- Ba8Zr3Sb4O24 [I4/mmm]: r2SCAN density of states effective mass for electrons 0.64 m_0, electron effective density of states (Nc) at 300 K 1.3e+19 cm^-3, energy offset of the second conduction band from the first 0.54 eV, valence-band hole effective mass 3.0 m_0, m*_DOS,h 4.4 m_0, NV (300 K) 2.3e+20 cm^-3
- C13H15N3O2 [P2_1/m]: r2SCAN+rVV10 density of states effective mass for electrons 5.5 m_0, electron effective density of states (Nc) at 300 K 3.2e+20 cm^-3, energy offset of the second conduction band from the first 0.60 eV, valence-band hole effective mass 21 m_0, m*_DOS,h 12 m_0, NV (300 K) 1e+21 cm^-3
- C5H5BF3NO [P-1]: r2SCAN+rVV10 density of states effective mass for electrons 4.2 m_0, electron effective density of states (Nc) at 300 K 2.1e+20 cm^-3, energy offset of the second conduction band from the first 0.05 eV, valence-band hole effective mass 3.6 m_0, m*_DOS,h 6.6 m_0, NV (300 K) 4.2e+20 cm^-3
- CaMg3GeN4 [I41/a]: r2SCAN density of states effective mass for electrons 0.28 m_0, electron effective density of states (Nc) at 300 K 3.7e+18 cm^-3, energy offset of the second conduction band from the first 0.89 eV, valence-band hole effective mass 5.0 m_0, m*_DOS,h 10 m_0, NV (300 K) 8.1e+20 cm^-3
- C3H4Cl2N4O4 [Cc]: r2SCAN+rVV10 density of states effective mass for electrons 9.7 m_0, electron effective density of states (Nc) at 300 K 7.6e+20 cm^-3, energy offset of the second conduction band from the first 0.00 eV, valence-band hole effective mass 28 m_0, m*_DOS,h 17 m_0, NV (300 K) 1.8e+21 cm^-3
- Eu2TeBr2 [R-3m]: r2SCAN+rVV10 density of states effective mass for electrons 0.98 m_0, electron effective density of states (Nc) at 300 K 2.4e+19 cm^-3, separation between the lowest conduction band and the next one of the same spin 1.30 eV, E_CBM(opposite spin) − E_CBM 0.45 eV, valence-band hole effective mass 6.6 m_0, m*_DOS,h 6.1 m_0
- YbHCl [P4/nmm]: r2SCAN density of states effective mass for electrons 0.62 m_0, electron effective density of states (Nc) at 300 K 1.2e+19 cm^-3, energy offset of the second conduction band from the first 0.96 eV, splitting of the top two valence bands 0.00 eV
- C14H12Cl6Si2 [P-1]: r2SCAN+rVV10 density of states effective mass for electrons 3.2 m_0, electron effective density of states (Nc) at 300 K 1.4e+20 cm^-3, energy offset of the second conduction band from the first 0.10 eV, valence-band hole effective mass 7.7 m_0, m*_DOS,h 8.9 m_0, NV (300 K) 6.7e+20 cm^-3
- NaBaBSe3 [C2/m]: r2SCAN+rVV10 density of states effective mass for electrons 1.4 m_0, electron effective density of states (Nc) at 300 K 4.3e+19 cm^-3, energy offset of the second conduction band from the first 0.37 eV, valence-band hole effective mass 0.80 m_0, m*_DOS,h 2.1 m_0, NV (300 K) 7.7e+19 cm^-3
- NbHTeS [R3m]: r2SCAN+rVV10 density of states effective mass for electrons 2.5 m_0, electron effective density of states (Nc) at 300 K 9.7e+19 cm^-3, energy offset of the second conduction band from the first 0.84 eV, valence-band hole effective mass 0.71 m_0, m*_DOS,h 2.4 m_0, NV (300 K) 9e+19 cm^-3
- Ruddlesden-Popper Rb3Cd2Cl7: r2SCAN+rVV10 density of states effective mass for electrons 0.53 m_0, electron effective density of states (Nc) at 300 K 9.7e+18 cm^-3, energy offset of the second conduction band from the first 1.15 eV, valence-band hole effective mass 1.9 m_0, m*_DOS,h 11 m_0, NV (300 K) 9.5e+20 cm^-3
- CsTl2InF6 [R-3m]: r2SCAN density of states effective mass for electrons 1.6 m_0, electron effective density of states (Nc) at 300 K 4.9e+19 cm^-3, energy offset of the second conduction band from the first 0.91 eV, valence-band hole effective mass 4.5 m_0, m*_DOS,h 17 m_0, NV (300 K) 1.8e+21 cm^-3
- Na5CoO2(CO3) [P2]: r2SCAN+U density of states effective mass for electrons 2.4 m_0, electron effective density of states (Nc) at 300 K 9.5e+19 cm^-3, separation between the lowest conduction band and the next one of the same spin 0.21 eV, valence-band hole effective mass 19 m_0, m*_DOS,h 14 m_0, NV (300 K) 1.2e+21 cm^-3
- PmAlH6 [R-3m]: r2SCAN density of states effective mass for electrons 0.38 m_0, electron effective density of states (Nc) at 300 K 5.9e+18 cm^-3, energy offset of the second conduction band from the first 1.34 eV, valence-band hole effective mass 0.88 m_0, m*_DOS,h 2.8 m_0, NV (300 K) 1.2e+20 cm^-3
- CsPrTiS4 [P2_1/m]: r2SCAN+rVV10 density of states effective mass for electrons 3.2 m_0, electron effective density of states (Nc) at 300 K 1.4e+20 cm^-3, energy offset of the second conduction band from the first 0.06 eV, valence-band hole effective mass 1.3 m_0, m*_DOS,h 2.9 m_0, NV (300 K) 1.3e+20 cm^-3
- KVCl2F [P4/mmm]: r2SCAN+U density of states effective mass for electrons 4.4 m_0, electron effective density of states (Nc) at 300 K 2.3e+20 cm^-3, separation between the lowest conduction band and the next one of the same spin 0.46 eV, valence-band hole effective mass 9.0 m_0, m*_DOS,h 18 m_0, NV (300 K) 2e+21 cm^-3
- Cs5CrCl8 [Cmmm]: r2SCAN+U+rVV10 density of states effective mass for electrons 12 m_0, electron effective density of states (Nc) at 300 K 1.1e+21 cm^-3, separation between the lowest conduction band and the next one of the same spin 0.08 eV, E_CBM(opposite spin) − E_CBM 1.43 eV, valence-band hole effective mass 7.4 m_0, m*_DOS,h 9.1 m_0
- LiNi2AtO6 [R3]: r2SCAN+U density of states effective mass for electrons 0.45 m_0, electron effective density of states (Nc) at 300 K 7.6e+18 cm^-3, separation between the lowest conduction band and the next one of the same spin 3.21 eV, E_CBM(opposite spin) − E_CBM 0.02 eV, valence-band hole effective mass 10 m_0, m*_DOS,h 14 m_0
- AgCu2F8 [I222]: r2SCAN density of states effective mass for electrons 2.4 m_0, electron effective density of states (Nc) at 300 K 9.3e+19 cm^-3, separation between the lowest conduction band and the next one of the same spin 1.01 eV, E_CBM(opposite spin) − E_CBM 0.84 eV, valence-band hole effective mass 12 m_0, m*_DOS,h 9.3 m_0
- C15H12N2OS [P-1]: r2SCAN+rVV10 density of states effective mass for electrons 5.2 m_0, electron effective density of states (Nc) at 300 K 3e+20 cm^-3, energy offset of the second conduction band from the first 0.02 eV, valence-band hole effective mass 4.1 m_0, m*_DOS,h 4.6 m_0, NV (300 K) 2.5e+20 cm^-3
- ZnGa2S4 [I-42m]: r2SCAN density of states effective mass for electrons 0.24 m_0, electron effective density of states (Nc) at 300 K 2.9e+18 cm^-3, energy offset of the second conduction band from the first 0.85 eV, valence-band hole effective mass 0.81 m_0, m*_DOS,h 2.5 m_0, NV (300 K) 9.9e+19 cm^-3
- Sb2Se2BrCl [P3m1]: r2SCAN+rVV10 density of states effective mass for electrons 0.42 m_0, electron effective density of states (Nc) at 300 K 6.7e+18 cm^-3, energy offset of the second conduction band from the first 0.28 eV, valence-band hole effective mass 1.0 m_0, m*_DOS,h 2.1 m_0, NV (300 K) 7.6e+19 cm^-3
- Cs2PbBr3F [Immm]: r2SCAN+rVV10 density of states effective mass for electrons 1.4 m_0, electron effective density of states (Nc) at 300 K 4.4e+19 cm^-3, energy offset of the second conduction band from the first 0.32 eV, valence-band hole effective mass 0.40 m_0, m*_DOS,h 1.1 m_0, NV (300 K) 3.1e+19 cm^-3
- Rb3PO3S [R3c]: r2SCAN density of states effective mass for electrons 0.44 m_0, electron effective density of states (Nc) at 300 K 7.3e+18 cm^-3, energy offset of the second conduction band from the first 0.95 eV, valence-band hole effective mass 19 m_0, m*_DOS,h 20 m_0, NV (300 K) 2.2e+21 cm^-3
- GaPSe4 [C2/c]: r2SCAN+rVV10 density of states effective mass for electrons 0.65 m_0, electron effective density of states (Nc) at 300 K 1.3e+19 cm^-3, energy offset of the second conduction band from the first 0.83 eV, valence-band hole effective mass 2.7 m_0, m*_DOS,h 3.9 m_0, NV (300 K) 1.9e+20 cm^-3
- NaLiIn2I4 [P2/m]: r2SCAN+rVV10 density of states effective mass for electrons 0.47 m_0, electron effective density of states (Nc) at 300 K 8e+18 cm^-3, energy offset of the second conduction band from the first 0.22 eV, valence-band hole effective mass 0.53 m_0, m*_DOS,h 0.68 m_0, NV (300 K) 1.4e+19 cm^-3
- Na4ZrMo4O16 [I4_1/a]: r2SCAN density of states effective mass for electrons 5.0 m_0, electron effective density of states (Nc) at 300 K 2.8e+20 cm^-3, energy offset of the second conduction band from the first 0.00 eV, valence-band hole effective mass 17 m_0, m*_DOS,h 17 m_0, NV (300 K) 1.8e+21 cm^-3
- CsRuInH6 [P312]: r2SCAN density of states effective mass for electrons 2.3 m_0, electron effective density of states (Nc) at 300 K 8.5e+19 cm^-3, energy offset of the second conduction band from the first 1.53 eV, valence-band hole effective mass 7.6 m_0, m*_DOS,h 11 m_0, NV (300 K) 9.1e+20 cm^-3
- cubic ZrOS: r2SCAN density of states effective mass for electrons 4.3 m_0, electron effective density of states (Nc) at 300 K 2.2e+20 cm^-3, energy offset of the second conduction band from the first 0.00 eV, valence-band hole effective mass 1.2 m_0, m*_DOS,h 2.4 m_0, NV (300 K) 9.1e+19 cm^-3
- DyMoB4 [Pbam]: r2SCAN density of states effective mass for electrons 1.6 m_0, electron effective density of states (Nc) at 300 K 5.2e+19 cm^-3, energy offset of the second conduction band from the first 0.05 eV, valence-band hole effective mass 0.46 m_0, m*_DOS,h 1.3 m_0, NV (300 K) 3.6e+19 cm^-3
- Cs2RbPuCl6 [P2_1/c]: r2SCAN+rVV10 density of states effective mass for electrons 19 m_0, electron effective density of states (Nc) at 300 K 2.1e+21 cm^-3, separation between the lowest conduction band and the next one of the same spin 0.00 eV, E_CBM(opposite spin) − E_CBM 1.64 eV, m*_DOS,h 22 m_0, NV (300 K) 2.6e+21 cm^-3
- SrSnTe2 [R-3m]: r2SCAN+rVV10 density of states effective mass for electrons 0.35 m_0, electron effective density of states (Nc) at 300 K 5.2e+18 cm^-3, energy offset of the second conduction band from the first 0.34 eV, valence-band hole effective mass 0.42 m_0, m*_DOS,h 0.37 m_0, NV (300 K) 5.7e+18 cm^-3